First-principles data

Within GGA-PBEsol, beta-MoSi2 is found to have a volume of the unit cell of 119.0 Å³ and a number of atoms in the cell of 9.
Ru2Al3 in No. 139 was studied in GGA-PBEsol, where its volume of the unit cell equals 135.2 Å³ and its number of formula units Z equals 2.
Within r2SCAN+U, Cr2VWO8 in No. 12 is found to have a volume of the unit cell of 246.2 Å³, a number of formula units Z of 2 and a volume per atom of 10.26 Å³.
ordered In0.5Ga0.5S in No. 164 was studied in LDA, where its volume of the unit cell (8 atoms) equals 182.6 Å³.
vacancy-ordered double perovskite Rb2WCl6 in Fm-3m was studied in PET-OMAD-S (machine-learned potential), where its volume of the unit cell equals 954.4 Å³ and its number of atoms in the cell equals 36.
NaCrSe2 in No. 12 was studied in GGA-PBE (remark: not the ground state), where its volume of the unit cell (Z = 2) equals 168.2 Å³.
Within HSE, BaSr2(PO4)2 in No. 160 is found to have a volume of the unit cell (hexagonal axes) of 532.7 Å³, a number of formula units Z of 3 and a volume per atom of 13.66 Å³.
Within r²SCAN, Ag2GaAl3 in P63/mmc is found to have a volume of the unit cell (12 atoms) of 198.0 Å³.
Within r²SCAN, Zr2AlC MAX phase in P63/mmc is found to have a volume of the unit cell of 139.1 Å³, a number of formula units Z of 2 and a volume per atom of 17.39 Å³.
BeCdSe2 in No. 122 was studied in r²SCAN, where its volume of the unit cell (16 atoms) equals 355.6 Å³.
Pt5Te6 in No. 166 was studied in r2SCAN+rVV10, where its volume of the unit cell (hexagonal axes) equals 774.5 Å³ and its number of atoms in the cell equals 33.
Within GGA-PBEsol, Hf3TiO8 in C222 is found to have a volume of the unit cell of 315.8 Å³, a number of formula units Z of 2 and a volume per atom of 13.16 Å³.
Within PET-OMAD-S (machine-learned potential), In2Ga2AlSb5 in No. 22 is found to have a volume of the unit cell of 1239 Å³, a number of formula units Z of 4 and a volume per atom of 30.97 Å³.
Within vdW-DF-cx, CuI in No. 12 is found to have a volume of the unit cell (Z = 12) of 639.4 Å³.
Ru2VO4F2 in No. 14 was studied in r2SCAN+U, where its volume of the unit cell equals 195.3 Å³ and its number of atoms in the cell equals 18.
FeBr2 in No. 164 was studied in revTPSS, where its volume of the unit cell equals 98.13 Å³ and its number of atoms in the cell equals 3.